First-principles data

[r2SCAN+U] Hf2Fe2Ca3SiO12 (#142): conventional cell volume = 1997 Å³, number of atoms in the cell = 160
[r2SCAN] A15 Mo3Ge (#223): conventional cell volume = 120.4 Å³, number of formula units Z = 2, volume per atom = 15.05 Å³
[r2SCAN+rVV10] PuCu2K2Se4 (#12): conventional cell volume = 440.1 Å³, number of atoms in the cell = 18, volume per atom = 24.45 Å³
[PBE] Sc2AsPO8 (#119): conventional cell volume (24 atoms) = 274.4 Å³
[r2SCAN] Al2Pd3Y3 (#193): conventional cell volume (Z = 2) = 324.8 Å³, volume per atom = 20.30 Å³
[r2SCAN] perovskite AlTi3N: conventional cell volume (5 atoms) = 69.50 Å³
[SG4] h-MgO (P63/mmc): conventional cell volume (4 atoms) = 44.11 Å³, volume per atom = 11.03 Å³
[r2SCAN] Co4FeSi (#156): conventional cell volume (Z = 1) = 65.94 Å³
[SevenNet-0 (machine-learned potential)] Cu5Ni (#12): conventional cell volume = 138.5 Å³, number of formula units Z = 2
[r2SCAN+rVV10] Sn2CuAuPd (#156): conventional cell volume (5 atoms) = 94.52 Å³
[r2SCAN] TiAs (P63/mmc): conventional cell volume = 138.2 Å³, number of formula units Z = 4, volume per atom = 17.28 Å³
[HSE06] In2SeBr4 (#139): conventional cell volume (Z = 2) = 508.4 Å³